Calculated properties

compound	symmetry	method	electronic permittivity in HSE06
KAsP2O7	C2/c	HSE06, on the structure from r2SCAN	2.59